DFT results

[r2SCAN] K3LuP2O8 [P21/m], temp. 300 K: isochoric heat capacity = 2.08 MJ/(m³ K)
[r2SCAN] SrSO4 [P6422], at 300 K: isochoric heat capacity = 1.65 MJ/(m³ K)